DFT results

At the r²SCAN level, 237Np Mössbauer spectroscopy of Np$_3$Cs$_4$Si$_4$O$_{17}$ [C2/m] shows an average isomer shift relative to NpAl$_2$ of -27 mm/s.